Task: estimate the phonons at Γ and the response to a field (r2SCAN+rVV10) result for PX-phase TiPbO3 (temperature: 300, bands: hse06, carriers: holes, doping: 19).
Answer: static dielectric constant εs (AMSET input) 41.1 and effective polar phonon energy 46 meV